First-principles data

Formula; Space group; Theory; Remark; Total magnetic moment per formula unit [μB]
melilite-type Eu2MgSi2O7; -; PBE+U; -; 14.00
trigonal Sc2HfN3; P-3m1; DFT (r2SCAN); -; 0.00
monoclinic RbLiPuCl5; C2/c; r²SCAN+rVV10; -; 5.00
LaYIn2; Fm-3m; DFT (r2SCAN); -; 0.00
monoclinic CaCo4(TeO3)4Br2; C2/c; r²SCAN+U+rVV10; the magnetic order is undecided; 0.00
rhombohedral Li3CaMnP3; R-3; DFT-PBE; -; 0.00
trigonal Ca3Sn2GeTe6; P-3m1; HSE06+D3; -; 0.00
tetragonal CsCuO; I41/amd; DFT (r2SCAN); -; 0.00
cubic Cs2NaYH6; Fm-3m; r²SCAN+rVV10; -; 0.00
hexagonal Be2BCN; P63/mmc; hybrid DFT (HSE06); -; 0.00
MgV2O5; Cmcm; hybrid DFT (HSE06); -; 0.00
L12 Ni3Al; -; optB86b-vdW+SOC; -; 0.67
rhombohedral LiPbBr3; R3c; r²SCAN+rVV10; -; 0.00
CaV3O6; P21/c; r²SCAN+U; the magnetic order is undecided; 5.0
Pb2Mn2Si2O9; C2221; DFT (r2SCAN); another spin order may be lower; 8.00
tetragonal Sc3AgN; P4/mbm; DFT (r2SCAN); -; 1.02
triclinic Na2NiGaO4; P-1; r²SCAN+U; -; 0.00
triclinic Zn4Cr3Sb(P2O7)4; P1; hybrid DFT (HSE06); the magnetic order is undecided; 5.00
rhombohedral DyCu4In3O8; R-3m; r²SCAN+U; 4f moments left out; 0.00
Ba4PtO6; R-3c; DFT (r2SCAN); -; 0.00
trigonal Hf2Tl3C; P-3m1; r²SCAN+rVV10; -; 0.00
K5Mn3O6; I-42d; DFT (r2SCAN); another spin order may be lower; 14.0
monoclinic Al2SnSe2S2; C2/c; DFT-PBEsol; -; 0.00
Cu2BeSnTe4; I-4; HSE06+D3; -; 0.00
trigonal Cr2UO6; P-31m; DFT (r2SCAN); -; 0.00
monoclinic Mn3OF5; C2/m; DFT (r2SCAN); other calculations of this phase find no net moment; 14.00
monoclinic AsSeCl; P21/c; r²SCAN+D4; -; 0.00
orthorhombic Te2SeO7; Pmn21; HSE06+D3; -; 0.00
rhombohedral Y3Th3H8F13; R3m; DFT (r2SCAN); -; 0.00
tetragonal Cu3BSe4; I-42m; DFT (r2SCAN); -; 0.00
cubic Pt7Cu; Fm-3m; DFT-PBE; -; 0.00
hexagonal TlOs3O9; P6mm; DFT (r2SCAN); -; 0.00